Calculated properties

compound & space group & system & functional & result \\
\hline
Mg$_{2}$Zn$_{2}$InNS$_{4}$ & Pca2$_{1}$ & - & HSE06 with spin-orbit coupling where it matters, over all directions & effective mass of electrons 0.39 m0 \\
LuNiB$_{4}$ & Pbam & - & DFT-r2SCAN & V$_{zz}$ at the Lu nucleus 2.22 ×10²¹ V/m²; electric field gradient asymmetry η at the lutetium nucleus 0.77; magnitude of the Lu quadrupole coupling constant 187 MHz; frequency of the uppermost Lu NQR line 37.6 MHz; V$_{zz}$ at the Ni nucleus 3.14 ×10²¹ V/m²; electric field gradient asymmetry η at the nickel nucleus 0.26 \\
Nb$_{6}$InAl & Pm$\bar{3}$ & - & DFT-r2SCAN & 450 nm reflectance 58 %; 550 nm reflectance 56 %; 633 nm reflectance 60 %; 650 nm reflectance 60 % \\
NiSnGe & F$\bar{4}$3m & - & DFT-PBEsol & atomic volume 17.6 A^3/atom \\
Cs3NaTe4 & Immm & - & DFT-HSE06 & theoretical direct gap E$_{g}$,dir 1.512 eV \\
K$_{6}$Cl$_{5}$F & C2/m & - & r2SCAN+rVV10 & V$_{zz}$ at the F nucleus 0.057 ×10²¹ V/m²; electric field gradient asymmetry η at the fluorine nucleus 0.51 \\
Ru$_{5}$Al$_{2}$ & R$\bar{3}$m & - & DFT (LDA) & density of electronic states g(E) within roughly 0.2 eV on either side of the Fermi level 1.134 states/eV per atom; spin polarisation near the Fermi level 5.79 %; maximum atom-resolved spin moment 0.736 μ_B \\
tetragonal CHN & - & at 4.5 GPa & HSE06+BSE & E$_{B}$ of the lowest-lying direct exciton 2.654 eV; energy of the first bright exciton 6.074 eV; index of refraction at 589 nm (excitons included) 1.783 \\